Simulation summary

At the MACE-MPA-0 (machine-learned potential) level, barium scandium zirconium oxide (BaSc2ZrO6) [R32, rhombohedral] shows a volume of the unit cell (hexagonal axes) of 407.2 Å³ and a number of formula units Z of 3.
According to r²SCAN, europium gold antimonide (EuAuSb) [P6_3/mmc, hexagonal] has a volume of the unit cell of 161.5 Å³, a number of atoms in the cell of 6 and a volume per atom of 26.92 Å³.
At the MACE-MPA-0 (machine-learned potential) level, Ag3InTiSe4 [P-43m] shows a volume of the unit cell (9 atoms) of 264.2 Å³.
According to r²SCAN, intermetallic Fe3Pd4Cu [P4/mmm, tetragonal] has a volume of the conventional unit cell of 108.9 Å³ and a number of formula units Z of 1.
At the r²SCAN level, intermetallic HfCr2Al4 [I4/mmm, tetragonal] shows a cell volume V of 219.2 Å³ and a number of atoms in the cell of 14.
At the r²SCAN level, calcium gadolinium oxide (CaGdO2) [R-3m, rhombohedral] shows a unit-cell volume (hexagonal axes, Z = 3) of 169.2 Å³.
According to SevenNet-0 (machine-learned potential), intermetallic Ni2Co7 [Immm, orthorhombic] has a volume of the conventional unit cell (Z = 2) of 195.3 Å³ and a volume per atom of 10.85 Å³.
At the r²SCAN level, NaBiMgS3 [P21/m] shows a unit cell volume (12 atoms) of 258.6 Å³ and a volume per atom of 21.55 Å³.
According to GGA-PBEsol, calcium nickel cobalt nitride (Ca2NiCoN2) [Pmmm, orthorhombic] has a volume of the conventional unit cell (Z = 1) of 85.80 Å³.
At the r²SCAN level, K3InAs2 [Ibam] shows a unit-cell volume of 811.7 Å³, a number of atoms in the cell of 24 and a volume per atom of 33.82 Å³.
At the r²SCAN level, Ca2TiSe4 [C2/m] shows a unit cell volume of 1438 Å³ and a number of atoms in the cell of 56.
According to r²SCAN, Sr2SiH [P2_1/m, monoclinic] has a cell volume V of 408.0 Å³ and a number of atoms in the cell of 16.
According to MS-B86bl, YAlCO [P6_3mc, hexagonal] has a unit-cell volume of 108.5 Å³ and a number of atoms in the cell of 8.
At the rigid-ion Morse (force field) level, SiO2 [P1, triclinic] shows a unit cell volume (Z = 4) of 214.2 Å³ and a volume per atom of 17.85 Å³.
According to r²SCAN+U, FeSi2O5 [Cccm, orthorhombic] has a cell volume V (32 atoms) of 463.4 Å³.
At the DFT-LDA level, cesium palladium bismuth arsenide (Cs2PdBiAs) [Amm2, orthorhombic] shows a volume of the conventional unit cell of 686.9 Å³ and a number of atoms in the cell of 20.
According to vdW-DF-cx, face-centered cubic Pt has a cell volume V (4 atoms) of 60.81 Å³.
At the r²SCAN level, zirconium gallium nitride (Zr3Ga2N2) [P-6m2, hexagonal] shows a cell volume (7 atoms) of 110.1 Å³ and a volume per atom of 15.73 Å³.
At the r²SCAN level, intermetallic RuFeCoGa [F-43m, cubic] shows a conventional cell volume (16 atoms) of 199.7 Å³.
At the HISS level, intermetallic La6InSn3 [Pmm2, orthorhombic] (remark: doubtful: it relaxed to a cell whose proportions differ from the given one's by over 8%) shows a unit cell volume (10 atoms) of 335.6 Å³ and a volume per atom of 33.56 Å³.
According to r²SCAN, CsTl2NbTeSe3 [Cm, monoclinic] has a volume of the unit cell (16 atoms) of 579.5 Å³ and a volume per atom of 36.22 Å³.
According to r²SCAN, silver cadmium indium sulfide (AgCd2InS4) [I-42m, tetragonal] has a volume of the conventional unit cell of 400.2 Å³ and a number of atoms in the cell of 16.
According to r²SCAN+rVV10, copper selenide (Cu9Se8) [R3m, rhombohedral] has a conventional cell volume (hexagonal axes, 51 atoms) of 981.2 Å³ and a volume per atom of 19.24 Å³.
According to MACE-MPA-0 (machine-learned potential), In2Ga2As3Sb [Amm2, orthorhombic] has a unit cell volume (16 atoms) of 452.3 Å³ and a volume per atom of 28.27 Å³.